DFT results

## W2Ta [I4/mmm]
r2SCAN results
mean atoms-in-molecules (AIM) basin volume for Ta: 14.5 Å^3
mean atoms-in-molecules (AIM) basin volume for W: 17.4 Å^3

## GaNi2Sc [Fm-3m]
r2SCAN results
mean atoms-in-molecules (AIM) basin volume for Sc: 9.7 Å^3
mean atoms-in-molecules (AIM) basin volume for Ni: 14.7 Å^3
mean atoms-in-molecules (AIM) basin volume for Ga: 14.6 Å^3

## ZrAl2 (zirconium dialuminide) [P63/mmc]
r2SCAN results
mean atoms-in-molecules (AIM) basin volume for Zr: 17.5 Å^3
mean atoms-in-molecules (AIM) basin volume for Al: 17.6 Å^3

## Ga6Ru5Fe [Immm]
r2SCAN results
mean atoms-in-molecules (AIM) basin volume for Fe: 12.0 Å^3
mean atoms-in-molecules (AIM) basin volume for Ru: 16.6 Å^3
mean atoms-in-molecules (AIM) basin volume for Ga: 11.3 Å^3

## Ag2Pd7Ca3 [R-3m]
r2SCAN results
mean atoms-in-molecules (AIM) basin volume for Ca: 13.9 Å^3
mean atoms-in-molecules (AIM) basin volume for Pd: 20.9 Å^3
mean atoms-in-molecules (AIM) basin volume for Ag: 19.1 Å^3

## CoZrHfAs [P21/m]
r2SCAN results
mean atoms-in-molecules (AIM) basin volume for Hf: 14.6 Å^3
mean atoms-in-molecules (AIM) basin volume for Zr: 14.7 Å^3
mean atoms-in-molecules (AIM) basin volume for Co: 18.1 Å^3
mean atoms-in-molecules (AIM) basin volume for As: 22.1 Å^3

## Ir3Sr2Ge [R-3m]
r2SCAN results
mean atoms-in-molecules (AIM) basin volume for Sr: 15.9 Å^3
mean atoms-in-molecules (AIM) basin volume for Ir: 22.0 Å^3
mean atoms-in-molecules (AIM) basin volume for Ge: 16.3 Å^3

## C15H16O2S [P-1]
r2SCAN+rVV10 results
mean atoms-in-molecules (AIM) basin volume for C: 9.6 Å^3
mean atoms-in-molecules (AIM) basin volume for H: 6.3 Å^3
mean atoms-in-molecules (AIM) basin volume for O: 17.0 Å^3
mean atoms-in-molecules (AIM) basin volume for S: 23.1 Å^3

## C18H16CdN14O2 [P-1]
r2SCAN+rVV10 results
mean atoms-in-molecules (AIM) basin volume for Cd: 14.9 Å^3
mean atoms-in-molecules (AIM) basin volume for C: 9.5 Å^3
mean atoms-in-molecules (AIM) basin volume for O: 18.1 Å^3
mean atoms-in-molecules (AIM) basin volume for N: 13.0 Å^3
mean atoms-in-molecules (AIM) basin volume for H: 4.6 Å^3

## La3Pd4Zn4 [Immm]
r2SCAN results
mean atoms-in-molecules (AIM) basin volume for La: 21.8 Å^3
mean atoms-in-molecules (AIM) basin volume for Pd: 23.6 Å^3
mean atoms-in-molecules (AIM) basin volume for Zn: 16.3 Å^3

## ordered Mg3In0.75Ga0.25 [P4/mmm]
r2SCAN results
mean atoms-in-molecules (AIM) basin volume for Mg: 10.9 Å^3
mean atoms-in-molecules (AIM) basin volume for In: 55.2 Å^3
mean atoms-in-molecules (AIM) basin volume for Ga: 51.1 Å^3

## AuY2Si [Amm2]
r2SCAN results
mean atoms-in-molecules (AIM) basin volume for Y: 16.3 Å^3
mean atoms-in-molecules (AIM) basin volume for Au: 32.0 Å^3
mean atoms-in-molecules (AIM) basin volume for Si: 28.9 Å^3

## TeO3 (tellurium trioxide) [Pnma]
r2SCAN results
mean atoms-in-molecules (AIM) basin volume for Te: 8.2 Å^3
mean atoms-in-molecules (AIM) basin volume for O: 13.0 Å^3

## NiFeAs6 [C2/m]
r2SCAN results
mean atoms-in-molecules (AIM) basin volume for Fe: 11.1 Å^3
mean atoms-in-molecules (AIM) basin volume for Ni: 11.9 Å^3
mean atoms-in-molecules (AIM) basin volume for As: 19.4 Å^3

## GaAu7Ge2 [Cmmm]
r2SCAN results
mean atoms-in-molecules (AIM) basin volume for Au: 21.6 Å^3
mean atoms-in-molecules (AIM) basin volume for Ga: 12.3 Å^3
mean atoms-in-molecules (AIM) basin volume for Ge: 15.7 Å^3

## AsF5 [P63/mmc]
r2SCAN+rVV10 results
mean atoms-in-molecules (AIM) basin volume for As: 6.1 Å^3
mean atoms-in-molecules (AIM) basin volume for F: 15.1 Å^3

## CuCoLa2C [P4/mmm]
r2SCAN results
mean atoms-in-molecules (AIM) basin volume for La: 22.8 Å^3
mean atoms-in-molecules (AIM) basin volume for Co: 18.0 Å^3
mean atoms-in-molecules (AIM) basin volume for Cu: 25.5 Å^3
mean atoms-in-molecules (AIM) basin volume for C: 13.3 Å^3

## Ga3Pt4MnY2 [P-4m2]
r2SCAN results
mean atoms-in-molecules (AIM) basin volume for Y: 15.4 Å^3
mean atoms-in-molecules (AIM) basin volume for Mn: 12.6 Å^3
mean atoms-in-molecules (AIM) basin volume for Pt: 24.3 Å^3
mean atoms-in-molecules (AIM) basin volume for Ga: 14.1 Å^3

## IrAlTlO6 [P-31c]
r2SCAN results
mean atoms-in-molecules (AIM) basin volume for Tl: 15.6 Å^3
mean atoms-in-molecules (AIM) basin volume for Al: 3.1 Å^3
mean atoms-in-molecules (AIM) basin volume for Ir: 10.6 Å^3
mean atoms-in-molecules (AIM) basin volume for O: 12.4 Å^3

## Ag4Y3Ge4 [Immm]
r2SCAN results
mean atoms-in-molecules (AIM) basin volume for Y: 16.3 Å^3
mean atoms-in-molecules (AIM) basin volume for Ag: 20.0 Å^3
mean atoms-in-molecules (AIM) basin volume for Ge: 23.0 Å^3

## IrCoTe4 [P2/m]
r2SCAN+rVV10 results
mean atoms-in-molecules (AIM) basin volume for Co: 12.3 Å^3
mean atoms-in-molecules (AIM) basin volume for Ir: 20.1 Å^3
mean atoms-in-molecules (AIM) basin volume for Te: 27.1 Å^3

## La6RhTe2 [P-62m]
r2SCAN+rVV10 results
mean atoms-in-molecules (AIM) basin volume for La: 28.2 Å^3
mean atoms-in-molecules (AIM) basin volume for Rh: 29.3 Å^3
mean atoms-in-molecules (AIM) basin volume for Te: 37.1 Å^3

## Ce2Tl5Br12 [C2/m]
r2SCAN+U results
mean atoms-in-molecules (AIM) basin volume for Tl: 32.7 Å^3
mean atoms-in-molecules (AIM) basin volume for Ce: 21.0 Å^3
mean atoms-in-molecules (AIM) basin volume for Br: 41.6 Å^3

## Sn2Mg3Ca [C2/m]
r2SCAN results
mean atoms-in-molecules (AIM) basin volume for Ca: 16.9 Å^3
mean atoms-in-molecules (AIM) basin volume for Mg: 9.9 Å^3
mean atoms-in-molecules (AIM) basin volume for Sn: 55.3 Å^3